Calculated properties

With r2SCAN+rVV10 with HSE06 band edges, we obtain for GeSe on WS2 (remark: this method failed a lab check: barrier for holes) an E_v(WS₂) - E_v(GeSe) of -0.826 eV.
Calculations on a PtSeS/PtSe₂ van der Waals heterostructure with r2SCAN+rVV10 with HSE06 band edges (remark: this method failed a lab check: barrier for holes) yield an E_v(PtSe₂) - E_v(PtSeS) of 0.736 eV.
With r2SCAN+rVV10 with HSE06 band edges, we obtain for a BiOBr/GaS van der Waals heterostructure (remark: this method failed a lab check: barrier for holes) an E_v(GaS) - E_v(BiOBr) of 1.112 eV.
With r2SCAN+rVV10 with HSE06 band edges, we obtain for a MoSe₂/MoTe₂ van der Waals heterostructure (remark: this method failed a lab check: barrier for holes) an E_v(MoTe₂) - E_v(MoSe₂) of 0.472 eV.
With r2SCAN+rVV10 with HSE06 band edges, we obtain for a MoSSe/PdSe₂ van der Waals heterostructure (remark: this method failed a lab check: barrier for holes) an E_v(PdSe₂) - E_v(MoSSe) of -0.363 eV.
With r2SCAN+rVV10 with HSE06 band edges, we obtain for CdI2 on HfSe2 (remark: this method failed a lab check: barrier for holes) an E_v(HfSe₂) - E_v(CdI₂) of 0.798 eV.
Calculations on a PtSeTe/MoTe₂ van der Waals heterostructure with r2SCAN+rVV10 with HSE06 band edges (remark: this method failed a lab check: barrier for holes) yield an E_v(MoTe₂) - E_v(PtSeTe) of -0.302 eV.
With r2SCAN+rVV10 with HSE06 band edges, we obtain for an YOI/SiH van der Waals heterostructure (remark: this method failed a lab check: barrier for holes) an E_v(SiH) - E_v(YOI) of 1.29 eV.